| Formula | Space group | Method | Remark | Magnetic moment per formula unit [μB] |
|---|---|---|---|---|
| CuAs | P6_3/mmc | DFT (r2SCAN) | - | 0.00 |
| Zr3Co39Ga38 | P4 | DFT (r2SCAN) | the magnetic order is undecided | 0.00 |
| α-lithium iridate | C2/m | DFT (PBE) | - | 0.00 |
| CrTi2CN2 | P3m1 | DFT (PBE) | another spin order may be lower | 1.99 |
| Mg3V2O8 (magnesium orthovanadate) | Cmce | PBE+U | - | 0.00 |
| VZn2 | Cmmm | r²SCAN+rVV10 | - | 0.00 |
| Mn2Cs8S9 | P1 | DFT (r2SCAN) | - | 0.00 |
| PtRh2NiFe | P2_1/m | DFT (r2SCAN) | - | 0.00 |